Simulation summary

- InPS4 (I-4, No. 82): G₀W₀@r2SCAN (with r2SCAN's spin-orbit coupling added) theoretical Eg^dir (G0W0+SOC) 4.09 eV, theoretical energy of the minimum direct gap above Eg in G₀W₀ with SO coupling 0.19 eV
- mercury(I) perrhenate (HgReO4) (P-1, No. 2): G₀W₀@r2SCAN (with r2SCAN's spin-orbit coupling added) theoretical Eg^dir (G0W0+SOC) 4.32 eV, theoretical energy of the minimum direct gap above Eg in G₀W₀ with SO coupling 0.11 eV
- Li2AgBiSe3 (R3m, No. 160): G₀W₀@r2SCAN (with r2SCAN's spin-orbit coupling added) theoretical Eg^dir (G0W0+SOC) 0.78 eV, theoretical energy of the minimum direct gap above Eg in G₀W₀ with SO coupling 0.10 eV
- SrLu2HfO6 (R3): G₀W₀@r2SCAN (with r2SCAN's spin-orbit coupling added) theoretical Eg^dir (G0W0+SOC) 6.55 eV
- cubic potassium hexabromopalladate(IV): G₀W₀@r2SCAN (with r2SCAN's spin-orbit coupling added) theoretical Eg^dir (G0W0+SOC) 2.05 eV, theoretical energy of the minimum direct gap above Eg in G₀W₀ with SO coupling 0.10 eV
- Bi2Si2O7 (P-1, No. 2): G₀W₀@r2SCAN (with r2SCAN's spin-orbit coupling added) theoretical Eg^dir (G0W0+SOC) 5.21 eV, theoretical energy of the minimum direct gap above Eg in G₀W₀ with SO coupling 0.06 eV
- Bi4ZrTi2O12 (Aea2): G₀W₀@r2SCAN (with r2SCAN's spin-orbit coupling added) theoretical Eg^dir (G0W0+SOC) 4.21 eV, theoretical energy of the minimum direct gap above Eg in G₀W₀ with SO coupling 0.20 eV
- Tl3Mg2F7 (I4/mmm, No. 139): G₀W₀@r2SCAN (with r2SCAN's spin-orbit coupling added) theoretical Eg^dir (G0W0+SOC) 6.04 eV, theoretical energy of the minimum direct gap above Eg in G₀W₀ with SO coupling 0.02 eV
- α-PbO2-type calcium chloride: G₀W₀@r2SCAN theoretical Eg^dir (G0W0+SOC) 8.97 eV, theoretical energy of the minimum direct gap above Eg in G₀W₀ with SO coupling 0.00 eV
- wurtzite magnesium telluride: G₀W₀@r2SCAN (with r2SCAN's spin-orbit coupling added) theoretical Eg^dir (G0W0+SOC) 3.82 eV, theoretical energy of the minimum direct gap above Eg in G₀W₀ with SO coupling 0.00 eV
- Ba6N3H2I (P-3m1, No. 164): G₀W₀@r2SCAN (with r2SCAN's spin-orbit coupling added) theoretical Eg^dir (G0W0+SOC) 2.08 eV, theoretical energy of the minimum direct gap above Eg in G₀W₀ with SO coupling 0.03 eV
- Ta2NbN3S3 (P-1, No. 2): G₀W₀@r2SCAN (with r2SCAN's spin-orbit coupling added) theoretical Eg^dir (G0W0+SOC) 1.50 eV, theoretical energy of the minimum direct gap above Eg in G₀W₀ with SO coupling 0.00 eV
- BeSiP2 (I-42d, No. 122): G₀W₀@r2SCAN theoretical Eg^dir (G0W0+SOC) 2.12 eV, theoretical energy of the minimum direct gap above Eg in G₀W₀ with SO coupling 0.00 eV
- FrIO4 (I41/a, No. 88): G₀W₀@r2SCAN (with r2SCAN's spin-orbit coupling added) theoretical Eg^dir (G0W0+SOC) 6.11 eV, theoretical energy of the minimum direct gap above Eg in G₀W₀ with SO coupling 0.01 eV
- CaHSeI (Pnma): G₀W₀@r2SCAN (with r2SCAN's spin-orbit coupling added) theoretical Eg^dir (G0W0+SOC) 5.75 eV, theoretical energy of the minimum direct gap above Eg in G₀W₀ with SO coupling 0.00 eV
- double perovskite Ba2ScSbO6: G₀W₀@r2SCAN (with r2SCAN's spin-orbit coupling added) theoretical Eg^dir (G0W0+SOC) 6.08 eV, theoretical energy of the minimum direct gap above Eg in G₀W₀ with SO coupling 0.00 eV
- Ba2NiH6 (C2/m, No. 12): G₀W₀@r2SCAN (with r2SCAN's spin-orbit coupling added) theoretical Eg^dir (G0W0+SOC) 3.03 eV, theoretical energy of the minimum direct gap above Eg in G₀W₀ with SO coupling 0.06 eV
- CaBrCl (Pnma): G₀W₀@r2SCAN (with r2SCAN's spin-orbit coupling added) theoretical Eg^dir (G0W0+SOC) 7.17 eV, theoretical energy of the minimum direct gap above Eg in G₀W₀ with SO coupling 0.00 eV
- lithium hydrosulfide (LiHS) (Ama2, No. 40): G₀W₀@r2SCAN (without spin-orbit coupling, for such light atoms) theoretical Eg^dir (G0W0+SOC) 6.27 eV, theoretical energy of the minimum direct gap above Eg in G₀W₀ with SO coupling 0.00 eV
- TlBiF4 (P21/m, No. 11): G₀W₀@r2SCAN (with r2SCAN's spin-orbit coupling added) theoretical Eg^dir (G0W0+SOC) 5.81 eV, theoretical energy of the minimum direct gap above Eg in G₀W₀ with SO coupling 0.11 eV
- tolovkite (IrSbS) (P213, No. 198): G₀W₀@r2SCAN (with r2SCAN's spin-orbit coupling added) theoretical Eg^dir (G0W0+SOC) 2.07 eV, theoretical energy of the minimum direct gap above Eg in G₀W₀ with SO coupling 0.18 eV
- bismuth phosphate (BiPO4) (C2/c, No. 15): G₀W₀@r2SCAN (with r2SCAN's spin-orbit coupling added) theoretical Eg^dir (G0W0+SOC) 4.79 eV, theoretical energy of the minimum direct gap above Eg in G₀W₀ with SO coupling 0.03 eV
- Cs2AuF (Cmcm, No. 63): G₀W₀@r2SCAN (with r2SCAN's spin-orbit coupling added) theoretical Eg^dir (G0W0+SOC) 3.99 eV, theoretical energy of the minimum direct gap above Eg in G₀W₀ with SO coupling 0.07 eV